Computed values

bcc indium / PET-OMat-S (machine-learned potential) / unit cell volume: 55.31 Å³ / number of atoms in the cell: 2
ordered LiTe0.5S1.5 in P21/c, monoclinic / r²SCAN+rVV10 / volume of the unit cell (24 atoms): 481.4 Å³
CaAgAs in P-6m2, hexagonal / WC / volume of the conventional unit cell: 67.88 Å³ / number of atoms in the cell: 3 / volume per atom: 22.63 Å³
ThCuPO in P4/nmm, tetragonal / HSE / volume of the unit cell: 125.4 Å³ / number of formula units Z: 2 / volume per atom: 15.68 Å³